{"compound": "Hf4Co3Ru", "space_group": "I4/mmm", "method": "r2SCAN", "magnitude of the Ru quadrupole coupling constant [MHz]": 8.84, "highest Ru NQR frequency [MHz]": 2.65}
{"compound": "RbKIn2I4", "space_group": "P2/m", "method": "r²SCAN+rVV10", "magnitude of the K quadrupole coupling constant [MHz]": 0.329, "highest K NQR frequency [MHz]": 0.173}